First-principles data

Fe6Ni2Pt [C2/m, monoclinic]; r2SCAN meta-GGA; unsigned on-site spin magnetic moment (Fe, w/ SOC): 2.97 μB; unsigned on-site spin magnetic moment (Ni, w/ SOC): 0.82 μB; unsigned on-site spin magnetic moment (Pt, w/ SOC): 0.35 μB; total spin magnetic moment with spin-orbit coupling: 18.94 μB per formula unit
NaSr2PuO6 [P21/c]; r2SCAN+U; unsigned on-site spin magnetic moment (Pu, w/ SOC): 1.13 μB; total spin magnetic moment with spin-orbit coupling: 0.97 μB per formula unit
CaEuBi [I4/mmm, tetragonal]; r2SCAN+rVV10; unsigned on-site spin magnetic moment (Eu, w/ SOC): 6.95 μB